SnSeTe (P-3m1), on the lattice of TiSeTe; BEEF-vdW; wavenumber of the lowest-lying optical phonon at the Brillouin zone centre (negative if imaginary): 22.74 1/cm
In3Ga2P5 (I-4m2); PBEsol; wavenumber of the lowest-lying optical phonon at the Brillouin zone centre (negative if imaginary): 55.53 1/cm
GaScY (P4/nmm); MACE-MPA-0 (machine-learned potential); wavenumber of the lowest-lying optical phonon at the Brillouin zone centre (negative if imaginary): 84.62 1/cm
Al3Ni2 (Immm); HSE06 (remark: doubtful: it relaxed to a cell whose proportions differ from the given one's by over 8%); wavenumber of the lowest-lying optical phonon at the Brillouin zone centre (negative if imaginary): 109.1 1/cm
HgPb2I4 (C2/m); PET-OMAD-S (machine-learned potential); wavenumber of the lowest-lying optical phonon at the Brillouin zone centre (negative if imaginary): 17.60 1/cm
InLa2Si2 (Immm); PBEsol; wavenumber of the lowest-lying optical phonon at the Brillouin zone centre (negative if imaginary): 93.21 1/cm; λ_ep: 0.411; electronic MFP λ_e (T = 300 K): 5.358 nm
AgInSc2 (P4/mmm), pressurized to 1 GPa; r2SCAN; wavenumber of the lowest-lying optical phonon at the Brillouin zone centre (negative if imaginary): 92.82 1/cm
ordered MgSe0.25Te0.75 (R3m), keeping the Mg4STe3 lattice; PBEsol; wavenumber of the lowest-lying optical phonon at the Brillouin zone centre (negative if imaginary): 25.97 1/cm; average electronic part of the relative permittivity: 5.478; directionally averaged long-wavelength refractive index: 2.341; birefringence Δn (n_e − n_o): 0.001
O4PtRu (Cmmm), biaxially strained by -1.2% in the (001) plane; r2SCAN; wavenumber of the lowest-lying optical phonon at the Brillouin zone centre (negative if imaginary): 96.88 1/cm
As2CaLi4 (R-3m); PET-OMat-S+D3(BJ) (machine-learned potential); wavenumber of the lowest-lying optical phonon at the Brillouin zone centre (negative if imaginary): 108.0 1/cm; average κ_L at 300 K: 3.603 W/(m K); phonon thermal conductivity κ_ph in the plane normal to c at 300 K: 4.016 W/(m K); c-axis phonon thermal conductivity κ_ph at T = 300 K: 2.779 W/(m K); average lattice thermal conductivity of the isotopically pure crystal at 300 K: 3.625 W/(m K)
C2Nb2Ti (Immm); PET-MAD-S 1.6 (machine-learned potential); wavenumber of the lowest-lying optical phonon at the Brillouin zone centre (negative if imaginary): 210.9 1/cm
LaNbO6SrZn (P1); SevenNet-0 (machine-learned potential); wavenumber of the lowest-lying optical phonon at the Brillouin zone centre (negative if imaginary): 48.06 1/cm
B2NiY (Amm2); HSEsol; wavenumber of the lowest-lying optical phonon at the Brillouin zone centre (negative if imaginary): 143.7 1/cm
PbTe2Zn (P3m1); r2SCAN+rVV10; wavenumber of the lowest-lying optical phonon at the Brillouin zone centre (negative if imaginary): 16.30 1/cm
Ge4NiPd2 (R-3m); r2SCAN; wavenumber of the lowest-lying optical phonon at the Brillouin zone centre (negative if imaginary): 54.64 1/cm
Cu2GeHgSSeTe2 (Cm), keeping the Cu2HgSiSTe2Se lattice; PET-OMat-S (machine-learned potential); wavenumber of the lowest-lying optical phonon at the Brillouin zone centre (negative if imaginary): 24.51 1/cm
wurtzite MgTe, shear strain of +1.5% between the [11-20] and [1-100] directions; r2SCAN; wavenumber of the lowest-lying optical phonon at the Brillouin zone centre (negative if imaginary): 41.25 1/cm; average electronic part of the relative permittivity: 4.951; directionally averaged long-wavelength refractive index: 2.225
WZn7 (Fm-3m); PBEsol; wavenumber of the lowest-lying optical phonon at the Brillouin zone centre (negative if imaginary): 52.36 1/cm; λ_ep: 0.235; electronic MFP λ_e (T = 300 K): 12.65 nm
Al7As2Sb5 (R3m), +1% strain applied along the [11-20] axis; PBEsol; wavenumber of the lowest-lying optical phonon at the Brillouin zone centre (negative if imaginary): 30.61 1/cm
ordered Cd0.8Hg0.2Te (R3m); r2SCAN; wavenumber of the lowest-lying optical phonon at the Brillouin zone centre (negative if imaginary): 18.02 1/cm
WAlO4 (Cmmm), +1.2% biaxial strain in the (010) plane; r2SCAN; wavenumber of the lowest-lying optical phonon at the Brillouin zone centre (negative if imaginary): 172.3 1/cm
Ga2S2Se (Cc), biaxially strained by -1% in the (001) plane; PBEsol; wavenumber of the lowest-lying optical phonon at the Brillouin zone centre (negative if imaginary): 59.80 1/cm
Ga3AlPBi3 (Amm2); HSE06; wavenumber of the lowest-lying optical phonon at the Brillouin zone centre (negative if imaginary): 30.46 1/cm
MnPbSeTe (Pmn21); r2SCAN+rVV10 (remark: not the ground state); wavenumber of the lowest-lying optical phonon at the Brillouin zone centre (negative if imaginary): 26.20 1/cm
CaInLiSc (F-43m); HSE12s+SOC; wavenumber of the lowest-lying optical phonon at the Brillouin zone centre (negative if imaginary): 130.7 1/cm
As2BeSi (Pna21); HSE06; wavenumber of the lowest-lying optical phonon at the Brillouin zone centre (negative if imaginary): 89.96 1/cm
B4PtTi3 (Pmmm); PBEsol; wavenumber of the lowest-lying optical phonon at the Brillouin zone centre (negative if imaginary): 141.1 1/cm
O3Y2 (Pbca); r2SCAN; wavenumber of the lowest-lying optical phonon at the Brillouin zone centre (negative if imaginary): 66.55 1/cm; average electronic part of the relative permittivity: 3.934; directionally averaged long-wavelength refractive index: 1.983; vs measured: O3Y2 (Ia-3): electronic permittivity 3.64, refractive index 1.92 (mean index)
Al3N7Sc4 (R3m); r2SCAN; wavenumber of the lowest-lying optical phonon at the Brillouin zone centre (negative if imaginary): 100.1 1/cm
CaO4Rb2Th (P2/m), biaxially strained by +3.6% in the (010) plane; PBEsol; wavenumber of the lowest-lying optical phonon at the Brillouin zone centre (negative if imaginary): 28.49 1/cm; average electronic part of the relative permittivity: 3.572; directionally averaged long-wavelength refractive index: 1.890
CoGe2Ir (Pmn21), -1% strain applied along the [010] axis; r2SCAN; wavenumber of the lowest-lying optical phonon at the Brillouin zone centre (negative if imaginary): 76.14 1/cm
BrClH2Na4O2 (Pm), -1% strain applied along the [010] axis; r2SCAN; wavenumber of the lowest-lying optical phonon at the Brillouin zone centre (negative if imaginary): 65.42 1/cm